{"compound": "HfTm2O4Br2", "space_group": "No. 68", "method": "PBE", "unit cell volume [Å³]": 675.7, "number of formula units Z": 4}
{"compound": "VAgCs2S4", "space_group": "No. 70", "method": "PBEsol", "unit cell volume (Z = 8) [Å³]": 1913}
{"compound": "BaNaAs", "space_group": "No. 189", "method": "r2SCAN", "unit cell volume (9 atoms) [Å³]": 273.1, "volume per atom [Å³]": 30.34}
{"compound": "TbLa3O6", "space_group": "No. 148", "method": "r2SCAN", "unit cell volume (hexagonal axes) [Å³]": 1056, "number of formula units Z": 6}
{"compound": "SnAu", "space_group": "No. 11", "method": "r2SCAN", "unit cell volume [Å³]": 88.87, "number of formula units Z": 2}
{"compound": "SnGaZn2", "space_group": "No. 122", "method": "r2SCAN", "unit cell volume [Å³]": 323.8, "number of atoms in the cell": 16, "volume per atom [Å³]": 20.24}
{"compound": "B4N3P", "space_group": "Amm2", "method": "r2SCAN", "unit cell volume [Å³]": 117.6, "number of formula units Z": 2}
{"compound": "MnLaSrSbO6", "space_group": "No. 7", "method": "r2SCAN+U", "unit cell volume (20 atoms) [Å³]": 265.4}
{"compound": "Cu5Cl3Br2", "space_group": "Immm", "method": "PBEsol", "unit cell volume [Å³]": 337.1, "number of atoms in the cell": 20}
{"compound": "Rb2Fe3Si2O9", "space_group": "P-3m1", "method": "r2SCAN", "unit cell volume [Å³]": 205.4, "number of formula units Z": 1, "volume per atom [Å³]": 12.84}
{"compound": "KB3H3", "space_group": "No. 225", "method": "PBEsol", "unit cell volume (56 atoms) [Å³]": 656.1}
{"compound": "Mn3As2", "space_group": "No. 11", "method": "r2SCAN+rVV10", "unit cell volume (10 atoms) [Å³]": 204.2}
{"compound": "InTe", "space_group": "P63/mmc", "method": "PBE+D3(BJ)", "unit cell volume (8 atoms) [Å³]": 283.4}
{"compound": "WV3", "space_group": "No. 166", "method": "PBEsol", "unit cell volume (hexagonal axes, Z = 3) [Å³]": 164.0}
{"compound": "NbCO4", "space_group": "No. 148", "method": "r2SCAN+rVV10", "unit cell volume (hexagonal axes) [Å³]": 1607, "number of atoms in the cell": 108}
{"compound": "Cu2K4Te2S", "space_group": "No. 15", "method": "r2SCAN", "unit cell volume [Å³]": 1259, "number of atoms in the cell": 36, "volume per atom [Å³]": 34.96}
{"compound": "Cr2V2C3", "space_group": "No. 63", "method": "r2SCAN", "unit cell volume (28 atoms) [Å³]": 262.6}
{"compound": "α-CsPbI3", "space_group": "Pm-3m", "method": "PET-MAD-S 1.6+D3(BJ) (machine-learned potential)", "unit cell volume (5 atoms) [Å³]": 250.0}
{"compound": "CsP4N7", "space_group": "No. 62", "method": "r2SCAN", "unit cell volume (Z = 4) [Å³]": 589.0}
{"compound": "CuGaSi2N4", "space_group": "I-4", "method": "r2SCAN", "unit cell volume [Å³]": 160.5, "number of formula units Z": 2}
{"compound": "Mg2Cu3P", "space_group": "R-3m", "method": "HSE06", "unit cell volume (hexagonal axes) [Å³]": 257.6, "number of formula units Z": 3}
{"compound": "skutterudite cobalt triarsenide", "method": "MACE-MPA-0 (machine-learned potential)", "unit cell volume [Å³]": 567.6, "number of atoms in the cell": 32}
{"compound": "alpha-dibismuth trimolybdenum dodecaoxide", "method": "vdW-DF-cx", "unit cell volume [Å³]": 942.5, "number of formula units Z": 4}
{"compound": "Ti2CuZn", "space_group": "P4/mmm", "method": "r2SCAN", "unit cell volume (Z = 1) [Å³]": 59.20, "volume per atom [Å³]": 14.80}